First-principles data

Li2AuIn (F-43m) by PBEsol with the coupling to phonons => γ 4.13 mJ/(mol K²)
LaZnGeO (P4/nmm) by PBEsol with the coupling to phonons => γ 4.82 mJ/(mol K²)
Ba2CdZn (Fm-3m) by PBEsol with the coupling to phonons => γ 9.79 mJ/(mol K²)
MgTl3 (Pm-3m) by PBEsol with the coupling to phonons => γ 9.02 mJ/(mol K²)